DFT results

YPdGa2Al4 (P4/mmm) by r²SCAN → unit-cell volume 144.7 Å³, number of formula units Z 1
SnGeSi4 (P3m1) by LDA → unit-cell volume (Z = 1) 134.5 Å³, volume per atom 22.42 Å³
Li2NpSnCl8 (P-1) by r2SCAN+rVV10 → unit-cell volume (Z = 1) 319.3 Å³
Ta2NbN3 (P-62m) by SevenNet-0 (machine-learned potential) → unit-cell volume (Z = 1) 69.42 Å³
Ag2HgGaF6 (C2/m) by HSE (remark: doubtful: it relaxed to a cell whose proportions differ from the given one's by over 8%) → unit-cell volume 290.5 Å³, number of formula units Z 2
MgZr3N4 (Pm-3m) by PET-OMat-S (machine-learned potential) → unit-cell volume (Z = 1) 94.20 Å³
Pd2GeSi (Pmma) by GGA-PBE → unit-cell volume 122.7 Å³, number of formula units Z 2
YTaO4 (P4/nbm) by r²SCAN → unit-cell volume (12 atoms) 145.5 Å³, volume per atom 12.12 Å³
In2Te (R-3m) by SOGGA → unit-cell volume (hexagonal axes) 516.2 Å³, number of formula units Z 6
Sn2Ge3SSe4 (R3m) by GGA-PBEsol → unit-cell volume (hexagonal axes, 30 atoms) 692.4 Å³, volume per atom 23.08 Å³
MgPtPdGe (Pmmm) by MACE-MPA-0 (machine-learned potential) → unit-cell volume 62.03 Å³, number of atoms in the cell 4
Pd6SiC2 (P-6) by MS-B86bl → unit-cell volume 113.8 Å³, number of atoms in the cell 9
Li3BiSe3S (Cm) by HSE → unit-cell volume (16 atoms) 400.2 Å³
HfOSCl6 (P2_1/c) by r2SCAN+rVV10 → unit-cell volume 906.1 Å³, number of formula units Z 4
Ba4SeS5 (Cm) by GGA-PBEsol → unit-cell volume (20 atoms) 571.8 Å³
RbRhTe2 (R-3m) by PET-OMat-S (machine-learned potential) → unit-cell volume (hexagonal axes) 361.6 Å³, number of atoms in the cell 12
IrSiO4 (P-421m) by GGA-PBE → unit-cell volume (12 atoms) 113.5 Å³
Ge3Sn4Si (Cm) by PET-MAD-S 1.6 (machine-learned potential) → unit-cell volume 481.4 Å³, number of atoms in the cell 16
Mg2SeS (P-4m2) by GGA-PBEsol → unit-cell volume 97.11 Å³, number of formula units Z 1
Zn2Pb4I11Br (Pm) by rVV10 → unit-cell volume (18 atoms) 732.9 Å³
K2PdO2 (Immm) by PBEsol+U → unit-cell volume (10 atoms) 168.3 Å³
Ga2TeSe (Pnma) by PET-OMat-S+D3(BJ) (machine-learned potential) → unit-cell volume 440.4 Å³, number of atoms in the cell 16
Pt2Se3S (P2/m) by rev-vdW-DF2 → unit-cell volume 251.0 Å³, number of atoms in the cell 12, volume per atom 20.92 Å³
VFeCoSi (F-43m) by SevenNet-0 (machine-learned potential) → unit-cell volume (Z = 4) 181.4 Å³, volume per atom 11.34 Å³
rhombohedral Pb3P2O8 by LDA → unit-cell volume (hexagonal axes, Z = 3) 500.7 Å³, volume per atom 12.84 Å³
Cm2OS2 (P21/c) by r²SCAN → unit-cell volume (20 atoms) 415.4 Å³, volume per atom 20.77 Å³
Ga3PTe3 (Cc) by r²SCAN → unit-cell volume 784.8 Å³, number of atoms in the cell 28
TbNi2BeB5 (Imm2) by r²SCAN → unit-cell volume (Z = 2) 168.5 Å³, volume per atom 9.360 Å³
Cu2SnTe3 (Imm2) by SevenNet-0 (machine-learned potential) → unit-cell volume (12 atoms) 352.6 Å³
TiRh2Zn (Fm-3m) by HSEsol+SOC → unit-cell volume (Z = 4) 214.4 Å³, volume per atom 13.40 Å³
quartz-type GeO2 by PET-OMat-S (machine-learned potential) → unit-cell volume 129.5 Å³, number of formula units Z 3, volume per atom 14.39 Å³
rock-salt ScN (Fm-3m) by r2SCAN+rVV10 → unit-cell volume 90.48 Å³, number of formula units Z 4, volume per atom 11.31 Å³